r2SCAN gives FeGa6Ge6Tb4 (Im-3m, no. 229) an E above hull of 73 meV atom⁻¹, a Fermi-level density of states of 0.32 per eV per atom, an unrenormalised electronic heat capacity coefficient of 12.8 mJ/(mol K²), a ρ_calc of 8.09 g/cm^3 and a net magnetic moment excluding 4f moments of 0.00 μB per formula unit.